DFT results

Within DFT-PBEsol, Zn8S5Se3 (P3m1) is found to have a conventional cell volume of 326.8 Å³ and a number of atoms in the cell of 16.
NbGa3 (I4/mmm) was studied in PBE+rVV10L, where its conventional cell volume (8 atoms) equals 127.2 Å³ and its volume per atom equals 15.90 Å³.